Computed values

We ran r2SCAN meta-GGA on Eu₃Ga₂P₄ (europium gallium phosphide) (space group C2/c, no. 15) and found that its ratio of bulk to shear moduli (K/G) is 1.69, its longitudinal wave velocity is 4.24 km/s, its speed of sound (transverse waves) is 2.44 km/s, its average sound velocity is 2.71 km/s, its Debye temperature TD is 281 K and its κL,min is 0.62 W m-1 K-1.

We ran r2SCAN meta-GGA on NiPt₂In₄ intermetallic (space group R3̄m, no. 166) (remark: metallic, and in good metals electrons carry most of the heat) and found that its ratio of bulk to shear moduli (K/G) is 4.92, its longitudinal wave velocity is 3.55 km/s, its speed of sound (transverse waves) is 1.42 km/s, its average sound velocity is 1.61 km/s, its Debye temperature TD is 175 K and its κL,min is 0.48 W m-1 K-1.

We ran r2SCAN meta-GGA on Hf3Mn2Pd (space group P4/mmm) (remark: metallic, and in good metals electrons carry most of the heat) and found that its ratio of bulk to shear moduli (K/G) is 2.21, its longitudinal wave velocity is 4.64 km/s, its speed of sound (transverse waves) is 2.46 km/s, its average sound velocity is 2.75 km/s, its Debye temperature TD is 323 K and its κL,min is 0.83 W m-1 K-1.

When 2H-copper indium oxide is calculated with r2SCAN meta-GGA, the ratio of bulk to shear moduli (K/G) is 3.53, the longitudinal wave velocity is 5.50 km/s, the speed of sound (transverse waves) is 2.50 km/s, the average sound velocity is 2.81 km/s, the Debye temperature TD is 350 K and the κL,min is 1.0 W m-1 K-1.

When Sr₂CN₂Cl₂ (space group C2/m, no. 12) is calculated with r2SCAN meta-GGA, the ratio of bulk to shear moduli (K/G) is 2.45, the longitudinal wave velocity is 4.73 km/s, the speed of sound (transverse waves) is 2.43 km/s, the average sound velocity is 2.72 km/s, the Debye temperature TD is 293 K and the κL,min is 0.70 W m-1 K-1.

We ran r2SCAN+rVV10 on Ba₂SrCaTe₄ (barium strontium calcium telluride) (space group P2/m, no. 10) and found that its ratio of bulk to shear moduli (K/G) is 1.68, its longitudinal wave velocity is 3.60 km/s, its speed of sound (transverse waves) is 2.07 km/s, its average sound velocity is 2.30 km/s, its Debye temperature TD is 203 K and its κL,min is 0.38 W m-1 K-1.

When Ce₆Mg₂₃Si (cerium magnesium silicide) (space group Fm3̄m, no. 225) is calculated with r2SCAN meta-GGA (remark: metallic, and in good metals electrons carry most of the heat), the ratio of bulk to shear moduli (K/G) is 1.65, the longitudinal wave velocity is 4.79 km/s, the speed of sound (transverse waves) is 2.78 km/s, the average sound velocity is 3.08 km/s, the Debye temperature TD is 310 K and the κL,min is 0.66 W m-1 K-1.

We ran r2SCAN meta-GGA on Ca₃GeN (space group Pm3̄m, no. 221) (remark: metallic, and in good metals electrons carry most of the heat) and found that its ratio of bulk to shear moduli (K/G) is 1.42, its longitudinal wave velocity is 6.13 km/s, its speed of sound (transverse waves) is 3.69 km/s, its average sound velocity is 4.08 km/s, its Debye temperature TD is 434 K and its κL,min is 0.96 W m-1 K-1.

We ran r2SCAN meta-GGA on yttrium calcium oxoborate (Ca₄YO(BO₃)₃) (space group Cm, no. 8) and found that its ratio of bulk to shear moduli (K/G) is 2.43, its longitudinal wave velocity is 7.17 km/s, its speed of sound (transverse waves) is 3.70 km/s, its average sound velocity is 4.14 km/s, its Debye temperature TD is 533 K and its κL,min is 1.5 W m-1 K-1.

We ran r2SCAN+rVV10 on Cs₃Ru₂Cl₉ (cesium ruthenium chloride) (space group P6₃/mmc, no. 194) and found that its ratio of bulk to shear moduli (K/G) is 1.69, its longitudinal wave velocity is 2.78 km/s, its speed of sound (transverse waves) is 1.60 km/s, its average sound velocity is 1.77 km/s, its Debye temperature TD is 175 K and its κL,min is 0.36 W m-1 K-1.

We ran r2SCAN meta-GGA on ScCoNi₂C (scandium cobalt nickel carbide) (space group P4/mmm, no. 123) (remark: metallic, and in good metals electrons carry most of the heat) and found that its ratio of bulk to shear moduli (K/G) is 2.70, its longitudinal wave velocity is 6.49 km/s, its speed of sound (transverse waves) is 3.23 km/s, its average sound velocity is 3.63 km/s, its Debye temperature TD is 481 K and its κL,min is 1.4 W m-1 K-1.

When CaAl₂Si₃O₁₀·2H₂O (space group Cc, no. 9) is calculated with r2SCAN meta-GGA, the ratio of bulk to shear moduli (K/G) is 1.76, the longitudinal wave velocity is 6.60 km/s, the speed of sound (transverse waves) is 3.75 km/s, the average sound velocity is 4.17 km/s, the Debye temperature TD is 533 K and the κL,min is 1.4 W m-1 K-1.

When CaMg₁₄CrO₁₆ (calcium magnesium chromium oxide) (space group Pmmm, no. 47) is calculated with r2SCAN+U, the ratio of bulk to shear moduli (K/G) is 1.36, the longitudinal wave velocity is 9.31 km/s, the speed of sound (transverse waves) is 5.67 km/s, the average sound velocity is 6.26 km/s, the Debye temperature TD is 874 K and the κL,min is 2.5 W m-1 K-1.

We ran r2SCAN meta-GGA on ScPdAu (space group I4mm) (remark: metallic, and in good metals electrons carry most of the heat) and found that its ratio of bulk to shear moduli (K/G) is 3.06, its longitudinal wave velocity is 4.16 km/s, its speed of sound (transverse waves) is 1.98 km/s, its average sound velocity is 2.23 km/s, its Debye temperature TD is 256 K and its κL,min is 0.67 W m-1 K-1.

We ran r2SCAN meta-GGA on Ni4Cu4Ga (space group I4/mmm) (remark: metallic, and in good metals electrons carry most of the heat) and found that its ratio of bulk to shear moduli (K/G) is 2.41, its longitudinal wave velocity is 5.50 km/s, its speed of sound (transverse waves) is 2.84 km/s, its average sound velocity is 3.18 km/s, its Debye temperature TD is 423 K and its κL,min is 1.2 W m-1 K-1.

We ran r2SCAN meta-GGA on Ta₂Ru₆C (tantalum ruthenium carbide) (space group Fm3̄m, no. 225) (remark: metallic, and in good metals electrons carry most of the heat) and found that its ratio of bulk to shear moduli (K/G) is 1.86, its longitudinal wave velocity is 6.32 km/s, its speed of sound (transverse waves) is 3.54 km/s, its average sound velocity is 3.94 km/s, its Debye temperature TD is 492 K and its κL,min is 1.3 W m-1 K-1.

We ran r2SCAN meta-GGA on Y₂HfRh₃ intermetallic (space group P3̄m1, no. 164) (remark: metallic, and in good metals electrons carry most of the heat) and found that its ratio of bulk to shear moduli (K/G) is 4.21, its longitudinal wave velocity is 4.30 km/s, its speed of sound (transverse waves) is 1.83 km/s, its average sound velocity is 2.06 km/s, its Debye temperature TD is 230 K and its κL,min is 0.62 W m-1 K-1.

We ran r2SCAN+rVV10 on InLa₆Sb₂Te₃ (space group C2/m, no. 12) (remark: metallic, and in good metals electrons carry most of the heat) and found that its ratio of bulk to shear moduli (K/G) is 1.93, its longitudinal wave velocity is 3.85 km/s, its speed of sound (transverse waves) is 2.13 km/s, its average sound velocity is 2.38 km/s, its Debye temperature TD is 217 K and its κL,min is 0.43 W m-1 K-1.

When Hf₂Pt₉In intermetallic (space group P4/mmm, no. 123) is calculated with r2SCAN meta-GGA (remark: metallic, and in good metals electrons carry most of the heat), the ratio of bulk to shear moduli (K/G) is 2.50, the longitudinal wave velocity is 4.35 km/s, the speed of sound (transverse waves) is 2.22 km/s, the average sound velocity is 2.49 km/s, the Debye temperature TD is 293 K and the κL,min is 0.77 W m-1 K-1.

We ran r2SCAN+U on CrV₂O₆ (chromium vanadium oxide) (space group P4₂/mnm, no. 136) and found that its ratio of bulk to shear moduli (K/G) is 2.04, its longitudinal wave velocity is 8.76 km/s, its speed of sound (transverse waves) is 4.77 km/s, its average sound velocity is 5.32 km/s, its Debye temperature TD is 741 K and its κL,min is 2.2 W m-1 K-1.

We ran r2SCAN meta-GGA on Cu₂HfTe₃ (copper hafnium telluride) (space group C2/m, no. 12) and found that its ratio of bulk to shear moduli (K/G) is 1.76, its longitudinal wave velocity is 3.26 km/s, its speed of sound (transverse waves) is 1.85 km/s, its average sound velocity is 2.06 km/s, its Debye temperature TD is 210 K and its κL,min is 0.45 W m-1 K-1.

We ran r2SCAN meta-GGA on TaRu₂Rh intermetallic (space group P4/mmm, no. 123) (remark: metallic, and in good metals electrons carry most of the heat) and found that its ratio of bulk to shear moduli (K/G) is 2.02, its longitudinal wave velocity is 5.93 km/s, its speed of sound (transverse waves) is 3.24 km/s, its average sound velocity is 3.62 km/s, its Debye temperature TD is 442 K and its κL,min is 1.2 W m-1 K-1.

We ran r2SCAN meta-GGA on SrCaAl₄O₈ (strontium calcium aluminum oxide) (space group Imm2, no. 44) and found that its ratio of bulk to shear moduli (K/G) is 1.79, its longitudinal wave velocity is 7.05 km/s, its speed of sound (transverse waves) is 3.99 km/s, its average sound velocity is 4.43 km/s, its Debye temperature TD is 566 K and its κL,min is 1.5 W m-1 K-1.

When C₂₂H₁₆Cd₂N₆O₈ (space group P1̄, no. 2) is calculated with r2SCAN+rVV10, the ratio of bulk to shear moduli (K/G) is 2.07, the longitudinal wave velocity is 4.10 km/s, the speed of sound (transverse waves) is 2.22 km/s, the average sound velocity is 2.48 km/s, the Debye temperature TD is 339 K and the κL,min is 1.0 W m-1 K-1.